First-principles data

With GGA-PBEsol, we obtain for InGa2AlO6 (Cm) a unit-cell volume (20 atoms) of 224.3 Å³ and a volume per atom of 11.21 Å³.

With GGA-PBEsol, we obtain for ZnLaCa (I4mm) a volume of the unit cell of 173.9 Å³ and a number of atoms in the cell of 6.